DFT results

| Crystal | Space group | System | Theory | Remark | Defect formation energy with E_F halfway between the VBM and CBM [eV] |
|---|---|---|---|---|---|
| Ag3AsS4 | Pmn21 | P on S's site, site 4b at 0.23 0.66 0.58, in the growth that favours it most | r2SCAN with HSE06 band edges | further charges may be stable | 2.59 |
| Ag2Ga2SeS3 | #5 | H in an interstitial position (H(i)), in the growth regime where the defect forms most readily | r2SCAN with HSE06 band edges | - | 1.38 |
| 2H-SnS2 | #164 | S-on-Sn antisite defect (S(Sn)), in the growth regime where the defect forms most readily | r2SCAN+rVV10 with HSE06 band edges | further charges may be stable | 1.80 |
| AlVO4 | #82 | Mg substitutional on Al (Mg(Al)), in the growth regime where the defect forms most readily | r2SCAN with HSE06 band edges | further charges may be stable | 1.46 |
| Hf3SnO8 | #3 | Pm substitutional on Hf (Pm(Hf)), 1c position, (x, y, z) = (0.5, 0.5, 0), growth chemical potentials minimizing the defect's E_form | r2SCAN with HSE06 band edges | - | 1.06 |
| BaGa4O7 | #31 | K substitutional on Ba (K(Ba)), in the growth regime where the defect forms most readily | r2SCAN with HSE06 band edges | further charges may be stable | 0.91 |
| BaCO3 | #59 | F substitutional on O (F(O)), Wyckoff 4e, fractional coordinates (0.25, 0.55, 0.63), defect formation energy minimized over allowed chemical potentials | r2SCAN with HSE06 band edges | further charges may be stable | 2.31 |
| orthorhombic MgSiN2 | - | Al substitutional on Mg (Al(Mg)), in the growth regime where the defect forms most readily | r2SCAN with HSE06 band edges | - | 0.11 |
| Sc11Nb3O24 | #1 | F substitutional on O (F(O)), 1a position (0.52, 0.74, 0.28), optimal growth conditions for forming this defect | r2SCAN with HSE06 band edges | further charges may be stable | -1.02 |
| perovskite BaZrS3 | - | Cl substitutional on S (Cl(S)), 4c position, (x, y, z) = (0.5, 0.25, 0.56), growth chemical potentials minimizing the defect's E_form | r2SCAN+rVV10 with HSE06 band edges | - | -0.49 |
| 2H delafossite CuInO2 | - | N substitutional on O (N(O)), in the growth regime where the defect forms most readily | r2SCAN with HSE06 band edges | further charges may be stable | 3.56 |
| corundum-type Ga2O3 | - | Si substitutional on Ga (Si(Ga)), in the growth regime where the defect forms most readily | r2SCAN with HSE06 band edges | further charges may be stable | -0.31 |